At the r²SCAN with HSE06 band edges level, a V(Sn) center in SnSr₂ in Pnma (remark: further charges may be stable) shows a (2+/1+) charge transition level above the VBM of 0.31 eV, a (2+/1+) charge transition level below the CBM of 0.28 eV, a (1+/0) charge transition level above the VBM of 0.53 eV and a (1+/0) charge transition level below the CBM of 0.06 eV. At the r²SCAN with HSE06 band edges level, S on P's site in SrP3 in C2/m (site 8j at 0.15 0.25 0.99) shows a (1+/0) charge transition level above the VBM of 0.55 eV, a (1+/0) charge transition level below the CBM of 0.42 eV, a (0/1-) charge transition level above the VBM of 0.69 eV and a (0/1-) charge transition level below the CBM of 0.28 eV. At the r2SCAN meta-GGA level, Zr(Hf)-Ta(Hf) in ferroelectric orthorhombic HfO₂ (remark: some electrons of Ta_Hf–Zr_Hf(-4) may be the host's own) shows a (3-/4-) charge transition level above the VBM of 4.63 eV. At the HSE06 hybrid DFT level, a V(Si) center in benitoite-type BaSi₄O₉ (6k site at (0.45, 0.03, 0.25)) shows a (2+/0) charge transition level above the VBM of 1.44 eV, a (2+/0) charge transition level below the CBM of 4.75 eV, a (0/1-) charge transition level above the VBM of 1.99 eV, a (0/1-) charge transition level below the CBM of 4.19 eV, a (1-/2-) charge transition level above the VBM of 2.98 eV and a (1-/2-) charge transition level below the CBM of 3.20 eV. At the r²SCAN with HSE06 band edges level, Sm on Na's site in Na2CuH3 in Cmce (site 8f at 0 0.05 0.15) (remark: 4f levels left out) shows a (2+/1+) charge transition level above the VBM of 1.79 eV, a (2+/1+) charge transition level below the CBM of 1.86 eV, a (1+/0) charge transition level above the VBM of 2.58 eV, a (1+/0) charge transition level below the CBM of 1.07 eV, a (0/1-) charge transition level above the VBM of 3.17 eV and a (0/1-) charge transition level below the CBM of 0.48 eV. At the r2SCAN meta-GGA level, Hᵢ-V(Al) in sapphire (Al₂O₃) (remark: the host may rearrange around v_Al–H_i(-4); v_Al–H_i(-4) may not be converged) shows a (2-/4-) charge transition level above the VBM of 6.40 eV. At the r²SCAN with HSE06 band edges level, interstitial O in Ca2SnO4 in Pbam shows a (2+/1+) charge transition level above the VBM of 0.38 eV, a (2+/1+) charge transition level below the CBM of 4.12 eV, a (1+/0) charge transition level above the VBM of 1.04 eV, a (1+/0) charge transition level below the CBM of 3.46 eV, a (0/2-) charge transition level above the VBM of 2.83 eV and a (0/2-) charge transition level below the CBM of 1.66 eV. According to r²SCAN with HSE06 band edges, a F(O) center in wolframite-type MoMgO₄ in P2/c (on the 4g position, fractional coordinates 0.28, 0.39, 0.06) (remark: further charges may be stable) has a (1+/0) charge transition level above the VBM of 2.91 eV and a (1+/0) charge transition level below the CBM of 1.03 eV. At the r²SCAN with HSE06 band edges level, N on O's site in Ca3ZrSi2O9 in P21/c (site 4e at 0.38 0.61 0.73) shows a (1+/0) charge transition level above the VBM of 1.14 eV, a (1+/0) charge transition level below the CBM of 5.19 eV, a (0/1-) charge transition level above the VBM of 2.21 eV and a (0/1-) charge transition level below the CBM of 4.13 eV. At the r²SCAN with HSE06 band edges level, a Cuᵢ center in wittichenite (Cu₃BiS₃) shows a (1+/0) charge transition level above the VBM of 1.23 eV, a (1+/0) charge transition level below the CBM of 0.48 eV, a (0/1-) charge transition level above the VBM of 1.40 eV and a (0/1-) charge transition level below the CBM of 0.31 eV. According to HSE06 hybrid DFT, V(Ga)-Sn(Ga) in wurtzite GaN has a (1+/0) charge transition level above the VBM of 0.88 eV, a (1+/0) charge transition level below the CBM of 2.32 eV, a (0/1-) charge transition level above the VBM of 1.52 eV, a (0/1-) charge transition level below the CBM of 1.67 eV, a (1-/2-) charge transition level above the VBM of 1.92 eV and a (1-/2-) charge transition level below the CBM of 1.28 eV. According to r²SCAN+rVV10 with HSE06 band edges, Er on Ag's site in Ag3SbSe2S2 in C2 (site 2a at 0 0 0) (remark: further charges may be stable; 4f levels left out) has a (2+/0) charge transition level above the VBM of 0.60 eV and a (2+/0) charge transition level below the CBM of 0.48 eV. At the HSE06 hybrid DFT level, B on N's site next to Mg on B's site in h-BN in P63/mmc (remark: B_N–Mg_B(-3) has rearranged away from the named sites; B_N–Mg_B(-3) may not be converged) shows a (1-/3-) charge transition level above the VBM of 5.10 eV and a (1-/3-) charge transition level below the CBM of 0.45 eV. At the r²SCAN+rVV10 with HSE06 band edges level, a V(Ag) center in AlMg₂AgTe₄ in I4̄2m (remark: further charges may be stable) shows a (0/1-) charge transition level above the VBM of 0.40 eV and a (0/1-) charge transition level below the CBM of 2.28 eV. At the r²SCAN with HSE06 band edges level, a Srᵢ center in TaSr₂N₃ in C2/c (remark: further charges may be stable) shows a (2+/1+) charge transition level above the VBM of 2.39 eV, a (2+/1+) charge transition level below the CBM of 1.12 eV, a (1+/0) charge transition level above the VBM of 2.72 eV and a (1+/0) charge transition level below the CBM of 0.79 eV. At the r²SCAN with HSE06 band edges level, a V(Ta) center in alumotantite (TaAlO₄) shows a (3-/4-) charge transition level above the VBM of 1.99 eV, a (3-/4-) charge transition level below the CBM of 2.96 eV, a (4-/5-) charge transition level above the VBM of 2.06 eV and a (4-/5-) charge transition level below the CBM of 2.90 eV. According to HSE06 hybrid DFT, B on Se's site in Cs3B6H12Se4Br in P63mc has a (1+/0) charge transition level above the VBM of 2.62 eV, a (1+/0) charge transition level below the CBM of 3.00 eV, a (0/1-) charge transition level above the VBM of 2.97 eV and a (0/1-) charge transition level below the CBM of 2.65 eV. At the r²SCAN+rVV10 with HSE06 band edges level, a Sn(Bi) center in Bi₂Se₂S in R3m (Wyckoff site 3a, x = 0, y = 0, z = 0.2) (remark: further charges may be stable) shows a (1+/1-) charge transition level above the VBM of 0.76 eV and a (1+/1-) charge transition level below the CBM of 0.35 eV. At the PBE0 level, Mg(Zn)-Ag(Zn) in wurtzite ZnO shows a (1+/0) charge transition level above the VBM of 0.63 eV and a (0/1-) charge transition level above the VBM of 1.48 eV. According to PBE0, Sc(Zr)-Mg(Zr) in monoclinic ZrO₂ in P2₁/c has a (1-/3-) charge transition level above the VBM of 2.01 eV. According to HSE06 hybrid DFT, a V(Ir) center in IrSiS in P2₁/c has a (1+/0) charge transition level above the VBM of 0.75 eV, a (1+/0) charge transition level below the CBM of 1.06 eV, a (0/1-) charge transition level above the VBM of 1.08 eV and a (0/1-) charge transition level below the CBM of 0.73 eV. According to r²SCAN+rVV10 with HSE06 band edges, Al on Zn's site in wurtzite ZnTe in P63mc has a (1+/1-) charge transition level above the VBM of 2.05 eV and a (1+/1-) charge transition level below the CBM of 0.29 eV. At the r²SCAN+rVV10 with HSE06 band edges level, a V(C) center in C₆H₅Cl₂NaO₄S in P2₁/c (4e site (0.42, 0.07, 0.75)) (remark: further charges may be stable) shows a (1+/0) charge transition level above the VBM of 0.38 eV and a (1+/0) charge transition level below the CBM of 4.42 eV. According to r2SCAN meta-GGA, P(Ge)-C(Ge) in diamond-cubic Ge in Fd3̄m has a (1+/0) charge transition level above the VBM of 0.14 eV and a (0/1-) charge transition level above the VBM of 0.39 eV. At the r²SCAN+rVV10 with HSE06 band edges level, a Mn(In) center in In₄HgAs₄Se in R3m (Wyckoff site 3a, x = 0, y = 0, z = 0.6) shows a (0/1-) charge transition level above the VBM of 0.09 eV and a (0/1-) charge transition level below the CBM of 0.22 eV. At the DD-RSH-CAM level, a V(O) center in BaSb₂O₆ in P3̄1m (remark: further charges may be stable) shows a (2+/0) charge transition level above the VBM of 4.34 eV, a (2+/0) charge transition level below the CBM of 2.46 eV, a (0/1-) charge transition level above the VBM of 6.13 eV and a (1-/2-) charge transition level above the VBM of 6.39 eV. According to r²SCAN with HSE06 band edges, a La(Ca) center in CaZrS₃O₁₂ in R3c (remark: further charges may be stable) has a (1+/0) charge transition level above the VBM of 4.25 eV and a (1+/0) charge transition level below the CBM of 1.65 eV. At the HSE06 hybrid DFT level, a Hᵢ center in ZnAg₂SiSe₄ in I4̄ shows a (1+/1-) charge transition level above the VBM of 1.39 eV and a (1+/1-) charge transition level below the CBM of 0.58 eV. According to r²SCAN with HSE06 band edges, a V(Nb) center in NbTa₃Li₄O₁₂ in R3 has a (0/5-) charge transition level above the VBM of 2.13 eV and a (0/5-) charge transition level below the CBM of 3.05 eV. At the r2SCAN meta-GGA level, Y(Hf)-La(Zr) in ordered Hf₀.₅Zr₀.₅O₂ in Pc (ordered alloy structure) shows a (0/2-) charge transition level above the VBM of 0.28 eV. According to r²SCAN with HSE06 band edges, a Cr(Ga) center in GaLa₂N₃ in C2/c (remark: further charges may be stable) has a (0/2-) charge transition level above the VBM of 2.36 eV, a (0/2-) charge transition level below the CBM of 0.27 eV, a (2-/3-) charge transition level above the VBM of 2.56 eV and a (2-/3-) charge transition level below the CBM of 0.07 eV. According to HSE06 hybrid DFT, a Li(Mg) center in BeMgO₂ in Pna2₁ (remark: further charges may be stable) has a (0/1-) charge transition level above the VBM of 1.00 eV and a (0/1-) charge transition level below the CBM of 5.55 eV.